hybrid DFT (HSE06) run on triclinic C₂₆H₁₆N₄O₄ [P1̄] finished: computed band-gap energy = 2.41 eV
DFT (r2SCAN) run on La2Si2O7 [P1] (remark: signs depend on the cell's orientation) finished: lattice contribution to the linear electro-optic coefficient r11 = 0.83 pm/V, lattice contribution to the linear electro-optic coefficient r21 = -0.72 pm/V, lattice contribution to the linear electro-optic coefficient r22 = -0.66 pm/V, lattice contribution to the linear electro-optic coefficient r33 = 0.67 pm/V, lattice contribution to the linear electro-optic coefficient r51 = -0.47 pm/V, lattice contribution to the linear electro-optic coefficient r62 = -0.33 pm/V
DFT (PBEsol) run on tetragonal Na₂O [P4₂/mnm] (remark: doubtful) finished: lowest Γ-point phonon frequency excluding acoustic modes (imaginary reported as negative) = 73.42 1/cm
a thermal average over PBEsol's bands (fitted to HSE06's) run on rhombohedral ErCsTe₂ [R3̄m] finished: HSE06 hole conductivity mass m*_cond = 0.524 m0
r²SCAN+rVV10 with HSE06 band edges run on Na₂PtO₂ (001)/ZnSe (110) junction finished: valence band discontinuity ΔEv (positive if higher in Na₂PtO₂) = 1.75 eV, conduction band discontinuity ΔEc (positive if higher in Na₂PtO₂) = 2.60 eV
DFT (r2SCAN) run on rhombohedral BiY₅P₄ [R3̄m] finished: spectral reflectance R(λ) at 450 nm = 36 %, spectral reflectance R(λ) at 550 nm = 35 %, spectral reflectance R(λ) at 633 nm = 36 %, spectral reflectance R(λ) at 650 nm = 36 %
r²SCAN + SOC run on rhombohedral HfMgF₆ [R3̄], electrons as charge carriers (remark: The electrons are so heavy that they may hop rather than move in bands, which the calculation assumes) finished: thermopower at 600 K for a doping level of 1e+18 cm⁻³ = -917 μV K⁻¹, thermopower at 600 K for a doping level of 1e+19 cm⁻³ = -719 μV K⁻¹, thermopower at 600 K for a doping level of 1e+20 cm⁻³ = -520 μV K⁻¹, thermopower at 600 K for a doping level of 1e+21 cm⁻³ = -322 μV K⁻¹
r²SCAN+rVV10 run on orthorhombic C₁₅H₁₁NS [Cmc2₁] finished: E above hull = 261 meV per atom, cohesive energy = 5.22 eV per atom, crystallographic density Dx = 1.43 g/cm³